DFT results

## CaLa2Au6 [P6/mmm, hexagonal]
r2SCAN results
volume-specific absorption cross-section σ_abs/V of a small sphere in H₂O (400–700 nm): 30 μm²/μm³
volume-specific absorption cross-section σ_abs/V of a small sphere in H₂O (700–1350 nm): 7.0 μm²/μm³

## SrLa2Ga6 [P6/mmm, hexagonal]
r2SCAN results
volume-specific absorption cross-section σ_abs/V of a small sphere in H₂O (400–700 nm): 14 μm²/μm³
volume-specific absorption cross-section σ_abs/V of a small sphere in H₂O (700–1350 nm): 6.9 μm²/μm³

## vanadium arsenide (VAs) [I41md, tetragonal]
r2SCAN results
volume-specific absorption cross-section σ_abs/V of a small sphere in H₂O (400–700 nm): 12 μm²/μm³
volume-specific absorption cross-section σ_abs/V of a small sphere in H₂O (700–1350 nm): 3.7 μm²/μm³

## Hf2WAu [P4/mmm, tetragonal]
r2SCAN results
volume-specific absorption cross-section σ_abs/V of a small sphere in H₂O (400–700 nm): 13 μm²/μm³
volume-specific absorption cross-section σ_abs/V of a small sphere in H₂O (700–1350 nm): 6.9 μm²/μm³

## LaAgCd [P-6m2, hexagonal]
r2SCAN results
volume-specific absorption cross-section σ_abs/V of a small sphere in H₂O (400–700 nm): 28 μm²/μm³
volume-specific absorption cross-section σ_abs/V of a small sphere in H₂O (700–1350 nm): 4.3 μm²/μm³

## Zn2In3 [P63/mmc, hexagonal]
r2SCAN results
volume-specific absorption cross-section σ_abs/V of a small sphere in H₂O (400–700 nm): 6.3 μm²/μm³
volume-specific absorption cross-section σ_abs/V of a small sphere in H₂O (700–1350 nm): 1.5 μm²/μm³

## MgAg4Ga [P4/mmm, tetragonal]
r2SCAN results
volume-specific absorption cross-section σ_abs/V of a small sphere in H₂O (400–700 nm): 15 μm²/μm³
volume-specific absorption cross-section σ_abs/V of a small sphere in H₂O (700–1350 nm): 2.2 μm²/μm³

## Zr7Zn [P4/mmm, tetragonal]
r2SCAN results
volume-specific absorption cross-section σ_abs/V of a small sphere in H₂O (400–700 nm): 15 μm²/μm³
volume-specific absorption cross-section σ_abs/V of a small sphere in H₂O (700–1350 nm): 3.5 μm²/μm³

## Cu2AgAu [Cm, monoclinic]
r2SCAN results
volume-specific absorption cross-section σ_abs/V of a small sphere in H₂O (400–700 nm): 30 μm²/μm³
volume-specific absorption cross-section σ_abs/V of a small sphere in H₂O (700–1350 nm): 1.4 μm²/μm³

## Pt2Sn3 [P63/mmc, hexagonal]
r2SCAN results
volume-specific absorption cross-section σ_abs/V of a small sphere in H₂O (400–700 nm): 12 μm²/μm³
volume-specific absorption cross-section σ_abs/V of a small sphere in H₂O (700–1350 nm): 4.9 μm²/μm³

## La2Ni2Al [Cmmm, orthorhombic]
r2SCAN results
volume-specific absorption cross-section σ_abs/V of a small sphere in H₂O (400–700 nm): 16 μm²/μm³
volume-specific absorption cross-section σ_abs/V of a small sphere in H₂O (700–1350 nm): 5.0 μm²/μm³

## Ba3Au2In7 [R-3m]
r2SCAN results
volume-specific absorption cross-section σ_abs/V of a small sphere in H₂O (400–700 nm): 18 μm²/μm³
volume-specific absorption cross-section σ_abs/V of a small sphere in H₂O (700–1350 nm): 4.5 μm²/μm³